Crystal, Space group, System, Theory, Remark, Result
Ga4Sb3As, No. 215, mobile electrons, r2SCAN + spin-orbit coupling, "The undoped crystal's own electrons and holes change the coefficient by 10 μV/K or more up to 10¹⁹ per cm³ at 300 K, up to 10¹⁹ at 600 K and up to 10¹⁹ at 900 K, and the second set's often at heavier doping and lower temperature too. Those values hang on the overlap, and on giving electrons and holes the same relaxation time. r2SCAN can close a real gap. HSE06 gives these bands a gap of 0.27 eV", Seebeck coefficient at 600 K (doping 1e+18 per cm³) -13 μV/K; Seebeck coefficient at 600 K (doping 1e+19 per cm³) -61 μV/K; Seebeck coefficient at 600 K (doping 1e+20 per cm³) -61 μV/K
HgCdS2, P-4m2, holes, r2SCAN + spin-orbit coupling, "The undoped crystal's own electrons and holes change the coefficient by 10 μV/K or more up to 10¹⁸ per cm³ at 600 K and up to 10¹⁹ at 900 K, and the second set's often at heavier doping and lower temperature too. Those values, of which some even have their sign reversed, hang on the gap, and on giving electrons and holes the same relaxation time. r2SCAN usually makes a gap too narrow. HSE06 gives these bands a gap of 1.22 eV", Seebeck coefficient at 600 K (doping 1e+18 per cm³) 656 μV/K; Seebeck coefficient at 600 K (doping 1e+19 per cm³) 479 μV/K; Seebeck coefficient at 600 K (doping 1e+20 per cm³) 284 μV/K; Seebeck coefficient at 600 K (doping 1e+21 per cm³) 113 μV/K
BaSrTe4, No. 125, valence-band holes, r2SCAN + spin-orbit coupling, "The undoped crystal's own electrons and holes change the coefficient by 10 μV/K or more up to 10¹⁸ per cm³ at 600 K and up to 10¹⁹ at 900 K, and the second set's often at heavier doping and lower temperature too. Those values hang on the gap, and on giving electrons and holes the same relaxation time. r2SCAN usually makes a gap too narrow. HSE06 gives these bands a gap of 0.94 eV", Seebeck coefficient at 600 K (doping 1e+18 per cm³) 423 μV/K; Seebeck coefficient at 600 K (doping 1e+19 per cm³) 306 μV/K; Seebeck coefficient at 600 K (doping 1e+20 per cm³) 133 μV/K; Seebeck coefficient at 600 K (doping 1e+21 per cm³) 45 μV/K
cadmium(II) sulfide (CdS), No. 160, mobile electrons, HSE06 + spin-orbit coupling, -, Seebeck coefficient at 600 K (doping 1e+18 per cm³) -361 μV/K; Seebeck coefficient at 600 K (doping 1e+19 per cm³) -177 μV/K; Seebeck coefficient at 600 K (doping 1e+20 per cm³) -54 μV/K